Calculated properties

FrAtBr (Cmmm); r²SCAN; magnetic moment 0.00 μB/formula unit